Li4MnGeO6 (C2) by r2SCAN+U => volume 8.3 Å³/atom
ordered Cd0.2Zn0.8Se (I4/mmm) by PET-OMat-S (machine-learned potential) => volume 20.4 Å³/atom
ordered Sc0.25Al0.75N (Amm2) by r2SCAN meta-GGA => volume 11.4 Å³/atom
Hf4MnIr2 (R-3m) by r2SCAN meta-GGA => volume 18.7 Å³/atom
Nb5CuAl4 (P4/mmm), -0.8% equibiaxial strain in (110) by DFT (PBEsol) => volume 16.0 Å³/atom
Fe2Ni2PdAs4 (P21/m) by r2SCAN+rVV10 => volume 14.3 Å³/atom
WCu (P-1) by r2SCAN meta-GGA => volume 13.9 Å³/atom
Sn2TiTe2Se4 (C2/m), -2% equibiaxial strain in (001) by rev-vdW-DF2 (remark: doubtful: it relaxed to a cell whose proportions differ from the given one's by over 8%) => volume 26.5 Å³/atom